When Lu2BeC2 (I4/mmm) is calculated with r²SCAN, the volume of the conventional unit cell is 142.5 Å³, the number of formula units Z is 2 and the volume per atom is 14.25 Å³.
When Rb3PbCr2Cl9 (C2) is calculated with r2SCAN+U+rVV10, the volume of the conventional unit cell (30 atoms) is 833.4 Å³ and the volume per atom is 27.78 Å³.
When Zr$_{4}$MgGeC$_{2}$ (P$\bar{6}$m2, #187) is calculated with PET-MAD-S 1.6 (machine-learned potential), the volume of the conventional unit cell is 142.7 Å³ and the number of formula units Z is 1.
When Pt$_{2}$Ni$_{5}$ (C2/m, #12) is calculated with MEAM (force field), the volume of the conventional unit cell is 170.0 Å³ and the number of atoms in the cell is 14.
When antiferrodistortive strontium titanate is calculated with GGA-PBEsol, the volume of the conventional unit cell (20 atoms) is 236.1 Å³.
When SrPtSi3 (I4mm) is calculated with GGA-PBEsol, the volume of the conventional unit cell (Z = 2) is 181.9 Å³ and the volume per atom is 18.19 Å³.
When SrCu$_{2}$PbSb$_{2}$ (P$\bar{3}$m1, #164) is calculated with r²SCAN, the volume of the conventional unit cell (6 atoms) is 152.8 Å³ and the volume per atom is 25.47 Å³.
When PdTiNi$_{2}$Ge$_{2}$ (P$\bar{6}$m2, #187) is calculated with r²SCAN, the volume of the conventional unit cell (6 atoms) is 82.62 Å³ and the volume per atom is 13.77 Å³.
When ZrPdGeSi (Pmn2$_{1}$, #31) is calculated with PET-OMat-S (machine-learned potential), the volume of the conventional unit cell is 135.2 Å³ and the number of atoms in the cell is 8.
When YScZr (C2/m) is calculated with r²SCAN, the volume of the conventional unit cell (12 atoms) is 320.8 Å³ and the volume per atom is 26.73 Å³.
When Cu$_{3}$O$_{4}$ (Pm$\bar{3}$n, #223) is calculated with r2SCAN+U, the volume of the conventional unit cell is 145.7 Å³ and the number of atoms in the cell is 14.
We ran PET-OMAD-S (machine-learned potential) on Sr$_{4}$Ir$_{4}$Ga$_{2}$SiGe (I4mm, #107) and found that its volume of the conventional unit cell is 542.8 Å³ and its number of formula units Z is 2.
When Mo4Pd4AgAu3 (C2) is calculated with PET-OMat-S (machine-learned potential), the volume of the conventional unit cell is 380.6 Å³ and the number of atoms in the cell is 24.
We ran GGA-PBEsol on TaNbW$_{2}$Mo$_{8}$ (P$\bar{1}$, #2) and found that its volume of the conventional unit cell is 188.6 Å³, its number of formula units Z is 1 and its volume per atom is 15.72 Å³.
When Au2PbSnO4 (P-3m1) is calculated with WC, the volume of the conventional unit cell (8 atoms) is 136.2 Å³ and the volume per atom is 17.03 Å³.
When In$_{2}$AlPAs$_{2}$ (Cm, #8) is calculated with vdW-DF3-opt2, the volume of the conventional unit cell is 310.2 Å³ and the number of formula units Z is 2.